Computed values

With DFT-HSE06, we obtain for triclinic Ni2Mn3Cr(PO4)6 (No. 1) a calculated bandgap of 2.06 eV.
With DFT-r2SCAN, we obtain for orthorhombic ScZr2Al (No. 63) a calculated bandgap of 0.00 eV.
With DFT-HSE06, we obtain for trigonal K3Ag2NiCl9 (No. 164) a calculated bandgap of 0.00 eV.
Calculations on monoclinic LiGa2SbO6 (No. 15) with DFT-HSE06 yield a calculated bandgap of 3.84 eV.